{"formula": "ZnBeSe2", "sg": "I-42d", "case": "at 600 K", "xc": "r²SCAN", "median heat-carrier MFP [nm]": 70, "thermal-conductivity-weighted median phonon group velocity [km s⁻¹]": 2.6, "τ_median of heat-conducting phonons [ps]": 26}
{"formula": "CsNa3Li12Ge4O16", "sg": "I4/m", "case": "at 300 K", "xc": "r²SCAN", "median heat-carrier MFP [nm]": 8.8, "thermal-conductivity-weighted median phonon group velocity [km s⁻¹]": 2.8, "τ_median of heat-conducting phonons [ps]": 3.3}
{"formula": "LiMgAlH6", "sg": "P321", "case": "at 600 K", "xc": "r²SCAN", "median heat-carrier MFP [nm]": 21, "thermal-conductivity-weighted median phonon group velocity [km s⁻¹]": 4.4, "τ_median of heat-conducting phonons [ps]": 4.3}
{"formula": "SrVTeO6", "sg": "P312", "case": "at 600 K", "xc": "r²SCAN", "median heat-carrier MFP [nm]": 8.2, "thermal-conductivity-weighted median phonon group velocity [km s⁻¹]": 3.1, "τ_median of heat-conducting phonons [ps]": 2.5}